| compound | space group | theory | result |
|---|---|---|---|
| Ba4SbP | P4/mmm | r2SCAN+rVV10 | unscreened free-carrier plasma energy ħω_p 2.23 eV; lowest plasmon energy 8.91 eV; solar absorptance at zero transmittance 72 %; visible light transmission (VLT) through a 10 nm film 60 %; width of the hyperbolic frequency range 0.00 eV; mean imaginary dielectric constant ε₂ due to interband transitions at wavelengths of 800 to 2500 nm 3.3 |
| MoFe2 Laves phase | P63/mmc | r2SCAN | unscreened free-carrier plasma energy ħω_p 3.07 eV; lowest plasmon energy 9.67 eV; solar absorptance at zero transmittance 38 %; visible light transmission (VLT) through a 10 nm film 12 %; width of the hyperbolic frequency range 0.00 eV; mean imaginary dielectric constant ε₂ due to interband transitions at wavelengths of 800 to 2500 nm 48 |
| Ca5Zn4Ge | P4/mmm | r2SCAN | unscreened free-carrier plasma energy ħω_p 5.50 eV; minimum unscreened plasma energy over polarizations 4.46 eV; lowest plasmon energy 11.93 eV; localized surface plasmon resonance quality factor −ε_1/ε_2 at 633 nm 0.56; solar absorptance at zero transmittance 30 %; visible light transmission (VLT) through a 10 nm film 40 % |
| Hf3Au2Al4 | C2/m | r2SCAN | unscreened free-carrier plasma energy ħω_p 3.60 eV; minimum unscreened plasma energy over polarizations 2.80 eV; lowest plasmon energy 15.60 eV; solar absorptance at zero transmittance 46 %; visible light transmission (VLT) through a 10 nm film 25 %; width of the hyperbolic frequency range 0.00 eV |
| TaW2Mo5 | I4/mmm | r2SCAN | unscreened free-carrier plasma energy ħω_p 7.52 eV; lowest plasmon energy 15.43 eV; localized surface plasmon resonance quality factor −ε_1/ε_2 at 633 nm 0.03; solar absorptance at zero transmittance 36 %; visible light transmission (VLT) through a 10 nm film 17 %; width of the hyperbolic frequency range 0.00 eV |
| HfPtGa | P-62m | r2SCAN | unscreened free-carrier plasma energy ħω_p 3.36 eV; minimum unscreened plasma energy over polarizations 0.77 eV; lowest plasmon energy 15.83 eV; onset of interband transitions 0.31 eV; solar absorptance at zero transmittance 47 %; visible light transmission (VLT) through a 10 nm film 17 % |
| MoZn3 | Pm-3m | r2SCAN | unscreened free-carrier plasma energy ħω_p 4.02 eV; lowest plasmon energy 15.49 eV; solar absorptance at zero transmittance 56 %; visible light transmission (VLT) through a 10 nm film 31 %; mean imaginary dielectric constant ε₂ due to interband transitions at wavelengths of 800 to 2500 nm 11 |
| Ti3Pd4 | R-3 | r2SCAN | unscreened free-carrier plasma energy ħω_p 2.50 eV; minimum unscreened plasma energy over polarizations 2.19 eV; lowest plasmon energy 10.29 eV; solar absorptance at zero transmittance 44 %; visible light transmission (VLT) through a 10 nm film 24 %; width of the hyperbolic frequency range 0.00 eV |
| Y2Zn3 | Immm | r2SCAN | unscreened free-carrier plasma energy ħω_p 4.16 eV; minimum unscreened plasma energy over polarizations 2.96 eV; lowest plasmon energy 12.75 eV; localized surface plasmon resonance quality factor −ε_1/ε_2 at 633 nm 0.87; solar absorptance at zero transmittance 37 %; visible light transmission (VLT) through a 10 nm film 40 % |
| Ba5Au2N2 | C2/m | r2SCAN+rVV10 | unscreened free-carrier plasma energy ħω_p 1.72 eV; minimum unscreened plasma energy over polarizations 1.55 eV; lowest plasmon energy 8.35 eV; solar absorptance at zero transmittance 65 %; visible light transmission (VLT) through a 10 nm film 51 %; width of the hyperbolic frequency range 0.00 eV |
| BaSr3Au4 | Im-3m | r2SCAN | unscreened free-carrier plasma energy ħω_p 5.27 eV; lowest plasmon energy 9.60 eV; localized surface plasmon resonance quality factor −ε_1/ε_2 at 633 nm 0.54; solar absorptance at zero transmittance 40 %; visible light transmission (VLT) through a 10 nm film 62 %; mean imaginary dielectric constant ε₂ due to interband transitions at wavelengths of 800 to 2500 nm 10 |
| Sc6CuGa5 | Cmmm | r2SCAN | unscreened free-carrier plasma energy ħω_p 2.87 eV; minimum unscreened plasma energy over polarizations 2.81 eV; lowest plasmon energy 14.07 eV; solar absorptance at zero transmittance 45 %; visible light transmission (VLT) through a 10 nm film 21 %; width of the hyperbolic frequency range 0.00 eV |
| MoGaGe | Fdd2 | r2SCAN | unscreened free-carrier plasma energy ħω_p 3.44 eV; minimum unscreened plasma energy over polarizations 3.38 eV; lowest plasmon energy 19.02 eV; solar absorptance at zero transmittance 52 %; visible light transmission (VLT) through a 10 nm film 20 %; width of the hyperbolic frequency range 0.00 eV |
| MgZn5 | P6/mmm | r2SCAN | unscreened free-carrier plasma energy ħω_p 7.40 eV; minimum unscreened plasma energy over polarizations 7.33 eV; lowest plasmon energy 11.87 eV; localized surface plasmon resonance quality factor −ε_1/ε_2 at 633 nm 0.51; solar absorptance at zero transmittance 24 %; visible light transmission (VLT) through a 10 nm film 14 % |
| Pd2ZrGa | Pmmn | r2SCAN | unscreened free-carrier plasma energy ħω_p 3.43 eV; minimum unscreened plasma energy over polarizations 3.35 eV; lowest plasmon energy 13.49 eV; solar absorptance at zero transmittance 47 %; visible light transmission (VLT) through a 10 nm film 22 %; width of the hyperbolic frequency range 0.00 eV |
| Co3P2 | P-4m2 | r2SCAN | unscreened free-carrier plasma energy ħω_p 2.85 eV; minimum unscreened plasma energy over polarizations 2.64 eV; lowest plasmon energy 22.87 eV; solar absorptance at zero transmittance 47 %; visible light transmission (VLT) through a 10 nm film 18 %; width of the hyperbolic frequency range 0.00 eV |